formula & space group & functional & result \\
\hline
SrTaSbO6 & F-43m & DFT-PBE & unit cell volume (Z = 4) 499.5 Å³ \\
hexagonal intermetallic AuIn & P6$_{3}$/mmc & DFT-HSE06 & volume of the unit cell (Z = 2) 90.15 Å³; volume per atom 22.54 Å³ \\
rhombohedral lutetium scandium nitride LuSc$_{2}$N & R-3m & MACE-MPA-0 (machine-learned potential) & unit cell volume (hexagonal axes) 235.7 Å³; number of atoms in the cell 12; volume per atom 19.64 Å³ \\
rhombohedral lithium niobium oxide Li$_{2}$NbO$_{3}$ & R-3c & DFT-r2SCAN & cell volume V (hexagonal axes) 331.6 Å³; number of atoms in the cell 36 \\
hexagonal intermetallic ScZnIn & P6$_{3}$/mmc & DFT-r2SCAN & conventional cell volume (12 atoms) 237.4 Å³ \\
monoclinic intermetallic Nb$_{2}$VWAl$_{2}$ & C2/m & DFT-HSE06 & volume of the conventional unit cell (12 atoms) 190.8 Å³ \\
hexagonal tungsten disilicide & P6$_{2}$22 & DFT-r2SCAN & conventional cell volume (Z = 3) 120.1 Å³; volume per atom 13.34 Å³ \\
tetragonal intermetallic Ti$_{2}$Mo$_{2}$AgCu$_{3}$ & P4mm & PET-OMat-S (machine-learned potential) & unit cell volume 118.9 Å³; number of formula units Z 1; volume per atom 14.86 Å³ \\
orthorhombic intermetallic WNb & Cmmm & PET-MAD-S 1.6 (machine-learned potential) & cell volume (4 atoms) 67.69 Å³ \\
triclinic BeBCN$_{3}$ & P1 & rev-vdW-DF2 & cell volume 53.88 Å³; number of atoms in the cell 6 \\
TiNiGe & Pnma & PET-MAD-S 1.6 (machine-learned potential) & cell volume V (12 atoms) 165.1 Å³ \\
monoclinic calcium cadmium chloride CaCdCl$_{4}$ & C2/m & PET-OMat-S+D3(BJ) (machine-learned potential) & unit cell volume 315.4 Å³; number of formula units Z 2 \\
monoclinic arsenic nitride & C2/m & r2SCAN+rVV10 & unit cell volume (Z = 4) 188.6 Å³ \\
Cs2As2TeSSe4 & P1 & DFT-PBEsol & unit-cell volume 337.9 Å³; number of formula units Z 1; volume per atom 33.79 Å³ \\
BaCrAs2 & Imm2 & DFT-PBE & cell volume V (Z = 4) 393.1 Å³ \\
monoclinic cobalt nickel boride CoNiB$_{2}$ & C2/m & DFT-PBEsol & conventional cell volume 123.3 Å³; number of formula units Z 4 \\